We ran r2SCAN+rVV10 on C₁₂H₁₈Cl₄N₂ [P1̄] and found that its conventional cell volume is 745.2 Å³ and its number of atoms in the cell is 72.